Computed values

r2SCAN gives ordered K<sub>0.75</sub>Rb<sub>0.25</sub>F<sub>2</sub> in Immm, No. 71 a mean separation ⟨d⟩ between potassium and its 10 closest neighbors of 2.768 Å.